crystal, space group, method, result
PbMg2I6, R3m, PBE+D3(BJ), "unit-cell volume (hexagonal axes, 27 atoms) 972.2 Å³; volume per atom 36.01 Å³"
tetragonal TlSr4Sb3O, #140, r²SCAN+rVV10, unit-cell volume 1101 Å³; number of formula units Z 4
tetragonal PtRh, #129, r2SCAN, unit-cell volume (4 atoms) 58.07 Å³
rhombohedral AlIn6P4As3, #160, PET-OMat-S (machine-learned potential), cell volume (hexagonal axes) 1130 Å³; number of formula units Z 3
rhombohedral Ti3HfMg4N8, #166, r²SCAN+rVV10, "conventional cell volume (hexagonal axes, 48 atoms) 484.3 Å³"
cubic Pt2MnSb, #225, PBEsol, volume of the conventional unit cell 263.8 Å³; number of atoms in the cell 16; volume per atom 16.49 Å³
trigonal AlGa5N6, #156, PBE, unit cell volume (12 atoms) 138.9 Å³; volume per atom 11.57 Å³
triclinic WSc5YO12, #1, r2SCAN, volume of the unit cell (19 atoms) 222.4 Å³
cubic GaCoGe, #216, r²SCAN+rVV10, cell volume V (12 atoms) 172.7 Å³; volume per atom 14.39 Å³
tetragonal Ca2HFCl2, #115, r²SCAN+D3(BJ), volume of the conventional unit cell (6 atoms) 99.54 Å³; volume per atom 16.59 Å³
hexagonal LiAs4O6I, #191, r²SCAN+rVV10, conventional cell volume (Z = 1) 211.7 Å³; volume per atom 17.64 Å³
monoclinic Al3BN2P2, #8, r2SCAN, unit-cell volume (Z = 2) 209.8 Å³
BaAu2Ga2, I4/mmm, HSE06, unit cell volume (10 atoms) 234.9 Å³
tetragonal UBeN2, #123, r2SCAN, unit cell volume (4 atoms) 41.52 Å³
K2Li2RhO4, C2/m, SevenNet-l3i5 (machine-learned potential), conventional cell volume 225.4 Å³; number of formula units Z 2
Pr2ScRhO6, P21/c, r2SCAN, cell volume V 253.6 Å³; number of atoms in the cell 20; volume per atom 12.68 Å³
tetragonal ZnSi2As2Se2, #111, r²SCAN+rVV10, unit-cell volume 310.0 Å³; number of formula units Z 2; volume per atom 22.14 Å³
cubic In2RuLi, #225, HSE06, unit-cell volume (Z = 4) 268.1 Å³
SrLaWReN6, R3, r2SCAN, "volume of the unit cell (hexagonal axes, Z = 3) 388.8 Å³; volume per atom 12.96 Å³"
TaRuIrCu, Pmmm, r2SCAN, cell volume V 56.87 Å³; number of atoms in the cell 4
tetragonal Rh2GdSi2, #139, revPBE, volume of the conventional unit cell 169.1 Å³; number of formula units Z 2; volume per atom 16.91 Å³
tetragonal Ni4Yb5Ge10, #127, r2SCAN, cell volume 673.0 Å³; number of formula units Z 2
rhombohedral GaInN2, #166, GFN1-xTB (tight binding), volume of the conventional unit cell (hexagonal axes) 151.0 Å³; number of formula units Z 3; volume per atom 12.58 Å³
tetragonal Ga3Mn2, #83, r2SCAN, unit cell volume (Z = 2) 144.6 Å³